Computed values

formula	space group	functional	remark	result
Ru$_{3}$Fe$_{6}$Sr$_{18}$O$_{34}$	C2/m, #12	r²SCAN+U	-	magnetic moment per formula unit 0.00 μB
PtNi5	P-3m1	GGA-PBEsol	another spin order may be lower	total magnetic moment per formula unit 3.47 μB
NiLuSrH$_{5}$	P2$_{1}$/m, #11	r²SCAN	-	net magnetic moment 0.00 μB/formula unit
Zr$_{8}$Ge$_{8}$Sb$_{2}$AsTe$_{5}$	P4mm, #99	r²SCAN	-	magnetic moment 0.00 μB/formula unit
Ti9O11	P1	r²SCAN+U	-	net moment 2.0 μB/formula unit
Au$_{2}$SbSe$_{3}$	Cm, #8	r²SCAN+rVV10	-	net moment per formula unit 0.00 μB
CrAg$_{3}$F$_{6}$	R-3c, #167	r²SCAN+U	-	net magnetisation 3.0 μB per formula unit
NiGeO$_{2}$	P2$_{1}$, #4	r²SCAN+U	-	net moment 0.00 μB/formula unit
Hg3TeSe2	Cc	r²SCAN+rVV10	-	net magnetisation 0.00 μB per formula unit
MnAgGdO$_{4}$	P4/nmm, #129	PBE+U	another spin order may be lower	net magnetisation 10.00 μB per formula unit
Sn$_{15}$ZrMg$_{16}$P$_{32}$	I-4, #82	r²SCANh	-	net magnetic moment 0.00 μB per formula unit
BaCu(CO3)F2	Pbcm	r²SCAN+U+rVV10	the magnetic order is undecided	total spin moment per formula unit 1.00 μB
VRhSr$_{2}$O$_{6}$	Fm-3m, #225	r²SCAN	-	net magnetic moment 0.00 μB per formula unit
V$_{2}$BaOF$_{6}$	Cc, #9	r²SCAN	-	total spin moment 4.0 μB per formula unit
NaTi$_{2}$P$_{4}$O$_{14}$	P1, #1	r²SCAN+U	-	net moment per formula unit 1.00 μB
BaLaCuTe3	Pnma	HSEsol	-	net moment 0.00 μB/formula unit
H2SiO	P21/m	r²SCAN+D4	-	total magnetic moment per formula unit 0.00 μB
Ra2Sc2O5	Ima2	r²SCAN	-	total magnetic moment 0.00 μB per formula unit
Y$_{7}$B	C2/m, #12	r²SCAN	the magnetic order is undecided	magnetic moment 3.88 μB/formula unit
WNiF$_{6}$	R-3, #148	GGA-PBEsol	-	total magnetic moment 0.00 μB/formula unit
MAX-phase AlCr$_{2}$C	-	RPBE	in its own antiferromagnetic order	magnetic moment per formula unit 0.00 μB
CuNa$_{2}$As	Cmcm, #63	r²SCAN+rVV10	-	total magnetic moment 0.00 μB per formula unit
Mn$_{3}$LiO$_{4}$	C2/m, #12	r²SCAN+U	-	total spin moment 0.50 μB/formula unit
RbCrIO6	C2	r²SCAN	-	magnetic moment per formula unit 0.00 μB